Simulation summary

Compound & Symmetry & System & Method & Result \\
\hline
Na2 P1 Pt1 & Cmcm & - & r2SCAN+rVV10 & magnetic moment 0.00 Bohr magnetons per atom \\
SrPd2Al2 & I4/mmm & wavelength: 633, thickness: 10 & GGA-PBEsol & minimum plasma energy over polarizations 3.90 eV; intermediate principal plasma energy normalized to the largest 1; spectral reflectance at 633 nm 83 %; plasmonic quality factor −ε1/ε2 at 633 nm 2.09; CIELAB lightness 90; a* value -4 \\
alpha-GeTe & R3m & -2% biaxial strain in the (0001) plane & rSCAN & energy relative to the unstrained structure 6.492 meV per atom; average in-plane stress (σxx + σyy)/2 (tensile > 0) -1.849 GPa \\
Si3 Sn1 & P3m1 & - & r²SCAN & lattice parameter a 4.025 Å; c 6.689 Å; density ρ 3.592 g/cc; mean nearest-neighbour distance 2.421 Å; minimum first-shell coordination distance d_min of Sn 2.527 Å; first-shell Sn bond distance (max.) 2.607 Å \\
zinc-blende beryllium sulphide & - & uniaxial strain ε = +1.5% along [111] & GGA-PBE & lowest optical phonon frequency at Γ (imaginary shown as negative) 540.0 cm⁻¹ \\
B2 C1 Ni2 Ti1 & I4/mmm & - & r²SCAN & K0 227 GPa \\
V5GaSb2 & I4/mcm & double counting: fixed, kelvin: 600 & PBEsol+DMFT at 600 K with a fixed double counting, paramagnetic & DMFT spectral gap in the paramagnetic state 0.0 eV; m*/m_band (DMFT) 1.5; Sommerfeld coefficient γ per formula unit from DMFT 23.4 mJ/(mol K²); max. long-lived local moment mz (DMFT, PM phase) 0.5 μ_B; largest equal-time local moment ⟨m_z²⟩^(1/2) from dynamical mean-field theory (DMFT) 2.08 μ_B \\
FeB-type hafnium monosilicide & - & biaxially strained by +1.5% in the (001) plane & GGA-PBEsol & N(E) within ~0.2 eV of EF 0.223 states/eV per atom; average in-plane stress (σxx + σyy)/2 (tensile > 0) 4.695 GPa \\
Ti2Co4GeAs & P4/mmm & - & r²SCAN & density ρ 8.09 g/cc; E_coh per atom 4.81 eV atom⁻¹; DOS(EF) 0.181 per eV per atom \\
wurtzite manganese monoxide & - & - & PBE+U & magnetic moment 0.00 Bohr magnetons per atom \\
N2 W1 Zn1 & P6_3/mmc & - & HSE & average volume per atom 11.4 Å^3/atom \\
Ni1 Pd1 Sc2 & Fm-3m & - & r²SCAN & flat-surface solar absorptance 39 %; plasmonic quality factor −ε1/ε2 at 800 nm 1.18; spectral reflectance at 800 nm 69 %; daylight transmittance at a film thickness of 10 nm 49 % \\